r²SCAN gives CeTiGe (P4/nmm) a volume of the conventional unit cell (Z = 2) of 136.4 Å³.
r2SCAN+rVV10 gives SrBe(PO4)F (Cc) a volume of the conventional unit cell (Z = 4) of 361.0 Å³ and a volume per atom of 11.28 Å³.
PBEsol gives Ti4Ni4Ge7 (I4/mmm) a volume of the conventional unit cell (60 atoms) of 825.6 Å³.
PET-OMAD-S (machine-learned potential) predicts that TiMo2GaC2 (P63/mmc) has a cell volume (Z = 2) of 141.7 Å³ and a volume per atom of 11.81 Å³.
r²SCAN predicts that La9InSn2 (P4/mmm) has a cell volume V (12 atoms) of 388.8 Å³.
r²SCAN predicts that EuSc2ThO6 (Pmn21) has a cell volume of 263.2 Å³ and a number of atoms in the cell of 20.
r²SCAN predicts that Y2CoTi2N5 (P-1) has a unit cell volume (Z = 2) of 226.6 Å³.
r²SCAN predicts that SrPd2P2 (P4/nmm) has a unit cell volume of 181.5 Å³ and a number of formula units Z of 2.
MACE-MPA-0 (machine-learned potential) predicts that Mn2GaAlGe2 (P4mm) has a unit cell volume of 89.11 Å³, a number of atoms in the cell of 6 and a volume per atom of 14.85 Å³.
LDA predicts that NiInSn (Ima2) has a unit cell volume (12 atoms) of 211.4 Å³ and a volume per atom of 17.62 Å³.
r²SCAN predicts that Pb2Si4CGe5 (P3m1) has a unit cell volume (12 atoms) of 264.5 Å³.
HSE06 predicts that VGaCo2 (P4/mmm) has a volume of the conventional unit cell of 48.79 Å³ and a number of formula units Z of 1.
r²SCAN gives Ti4GeC3 (P63/mmc) a conventional cell volume of 187.8 Å³ and a number of formula units Z of 2.
r²SCAN gives BaSr3Ag4In4 (Pm) a unit cell volume of 341.5 Å³ and a number of formula units Z of 1.
HSE06 gives Cu2AgInTiSe4 (P-42m) a unit cell volume of 233.9 Å³ and a number of formula units Z of 1.
PBEsol gives Ni3Pd2CuSn2 (Pm) a volume of the conventional unit cell (Z = 1) of 110.6 Å³.
PET-OMat-S+D3(BJ) (machine-learned potential) gives HfZr3O8 (C2/m) a cell volume of 307.2 Å³ and a number of atoms in the cell of 24.
r²SCAN gives BaLaScZrO6 (P21) a volume of the conventional unit cell of 281.2 Å³ and a number of formula units Z of 2.
SevenNet-l3i5 (machine-learned potential) gives Ca3V2O8 (R-3m) a volume of the conventional unit cell (hexagonal axes, Z = 3) of 522.7 Å³ and a volume per atom of 13.40 Å³.
rev-vdW-DF2 predicts that AgH4WNTe4 (I-4) has a volume of the conventional unit cell (Z = 2) of 471.9 Å³.
SevenNet-l3i5+D3(BJ) (machine-learned potential) gives Ge3SbO4F3 (P1) a unit-cell volume of 180.5 Å³ and a number of formula units Z of 1.
PBEsol predicts that NiAl2 (P-3m1) has a volume of the conventional unit cell of 40.51 Å³ and a number of formula units Z of 1.
r²SCAN gives Mn2AsP (Pmmn) a cell volume V (8 atoms) of 127.0 Å³ and a volume per atom of 15.87 Å³.
LDA predicts that h-BN (P63/mmc) has a unit-cell volume of 35.14 Å³ and a number of atoms in the cell of 4.